| compound | space group | case | method | remark | result | measured |
|---|---|---|---|---|---|---|
| RhTe | P6₃/mmc | - | r²SCAN+rVV10 | - | spin polarization of the current (negative for minority spin) 0.00 %; rms Fermi velocity 6.64 10⁵ m/s; lowest Drude plasma frequency in any crystal direction 5.20 eV; resistivity × mean free path (ρλ) 11.0 10⁻¹⁶ Ω m²; (ρλ)_min (best transport axis) 8.8 10⁻¹⁶ Ω m²; ρ × λ (worst-case axis) 12.5 10⁻¹⁶ Ω m² | - |
| LiCuMg10Zn16Te27 | R3m | - | r2SCAN | - | formation energy from the elements -0.71 eV atom⁻¹ | - |
| Li₃InF₆ | P2₁/c | - | r2SCAN | - | hole mass along the b-axis 4.5 m_0; hole mass 5° off the c-axis 11 m_0; effective hole mass along a direction tilted 5° from the normal to the b–c plane 22 m_0 | - |
| TbVO₃(100) surface | Pnma | outermost layer 2 O, subsurface Tb | r²SCAN+U | 4f moments left out | μ_loc (topmost V atoms) 1.42 μB | - |
| La₆PtSe₅ | C2/m | - | r²SCAN+rVV10 | - | maximum ρλ over the transport axes 58.9 ×10⁻¹⁶ Ω m² | - |
| Li₂CuSb | F4̄3m | - | AFQMC on cohesion (with the RPA's size correction) | - | AFQMC cohesive energy 2.966 eV atom⁻¹; relative correlation contribution to the cohesive energy 54 % | - |
| Ca₂P₂O₇ | C2/m | - | r²SCAN shifted to the HSE06 gap | - | refractive index in the long-wavelength limit 1.61; ε_∞ 2.58; index of refraction n for 589 nm light 1.62; zero-frequency electronic birefringence Δn(0) 0.022; birefringence at 589 nm 0.023; V-number 78 | Ca2P2O7 (phase not stated): refractive index = 1.585 (at 589 nm) |
| Sr3Ag4In4 | Immm | - | r2SCAN | - | λ_dip (reflectance) 470 nm; reflectance at the dip 56 % | - |
| Mg₂CdTe₃(010) surface | Cc | 13.7 Å thick | LDA | - | surface electron affinity 3.97 eV | - |
| TlCaInCl₆ | P3̄1c | - | r²SCAN+rVV10 | - | in-plane electron effective mass m*_ab 1.3 m_0; electron m* (∥ c) 1.3 m_0 | - |
| BaNbF7 | P21/m | - | r2SCAN | - | principal EFG component V_zz at the Ba site 3.37 ×10²¹ V/m²; asymmetry parameter η of the Ba EFG tensor 0.77; magnitude of the Ba quadrupole coupling constant 19.2 MHz; highest ν_NQR(Ba) 10.5 MHz; principal EFG component V_zz at the Nb site -3.41 ×10²¹ V/m²; asymmetry parameter η of the Nb EFG tensor 0.26 | - |
| C₆H₆N₄O₂ | P1̄ | (100) biaxial strain, ε = -1% | LDA | - | computed lowest direct bandgap 2.299 eV | - |
| Ca₃AgIn₃Si₂ | P6̄2m | - | r2SCAN | - | principal EFG component V_zz at the Ca site -0.71 ×10²¹ V/m²; asymmetry parameter η of the Ca EFG tensor 0.50; magnitude of the Ca quadrupole coupling constant 0.700 MHz; highest ν_NQR(Ca) 0.146 MHz; principal EFG component V_zz at the Ag site -0.63 ×10²¹ V/m²; asymmetry parameter η of the Ag EFG tensor 0.00 | - |
| HfZrGe2Sb2 | P4mm | - | r2SCAN | - | n(Hf 5d) per atom summed over filled states 3.2; centroid of the occupied Hf 5d PDOS (E_F = 0) -2.34 eV; n(Zr 4d) per atom summed over filled states 3.2; centroid of the occupied Zr 4d PDOS (E_F = 0) -2.03 eV; n(Ge 4s) per atom summed over filled states 1.4; centroid of the occupied Ge 4s PDOS (E_F = 0) -8.42 eV | - |
| BaLa₂VN₄ | Cmcm | - | r2SCAN | - | formation energy from the elements -1.35 eV atom⁻¹ | - |
| CoPd₂Se₂(110) surface | Ibam | outermost layer a half-occupied layer of Pd, subsurface Se | r2SCAN | - | average surface stress (f_xx + f_yy)/2 (positive in tension) 0.7 N/m | - |
| Rb2NaAlO3 | C2/m | - | r2SCAN | - | E_above_hull 31 meV per atom; atomisation energy per atom 4.22 eV atom⁻¹; density 3.70 g/cm^3 | - |
| Au₇Ag₂In₂ | Immm | - | SCAN+rVV10 | doubtful: it includes the strain energy of another functional's geometry | formation energy from the elements -0.15 eV atom⁻¹ | - |
| Sc₂AsSe | R3̄m | - | r2SCAN | - | magnitude of the As quadrupole coupling constant 2.83 MHz; highest ν_NQR(As) 1.41 MHz; principal EFG component V_zz at the Se site -0.04 ×10²¹ V/m²; asymmetry parameter η of the Se EFG tensor 0.00 | - |
| Ni₅Sn | R32 | FM spin arrangement | HSE06 | doubtful | average volume per atom 12.6 Å³ per atom | - |
| Na₂BSO₄F₃ | P1̄ | 300 K | r2SCAN | - | phonon thermal conductivity (κ_ph) 1.1 W/m-K; lattice thermal conductivity κ_l in the absence of isotopic disorder 1.1 W/m-K; κ_lat (grain size 100 nm) 1.0 W/m-K; lattice thermal diffusivity 0.45 mm²/s; volumetric heat capacity at constant volume 2.38 MJ/(m³ K) | - |
| Mg6CoO8 | Fm-3m | - | r²SCAN+U | without LO-TO splitting | highest-frequency Γ mode without LO–TO splitting 591 cm^-1 | - |
| LiTl₃Te₂S₆ | C2/m | - | r2SCAN | - | mean atoms-in-molecules (AIM) basin volume for Li 4.0 Å³; mean atoms-in-molecules (AIM) basin volume for Tl 28.6 Å³; mean atoms-in-molecules (AIM) basin volume for Te 20.1 Å³; mean atoms-in-molecules (AIM) basin volume for S 27.5 Å³ | - |
| Ca₃Pt₆SiB₂ | R3̄m | - | r2SCAN | - | real permittivity ε′ at 633 nm -6.6; imaginary dielectric function ε_2(633 nm) 14 | - |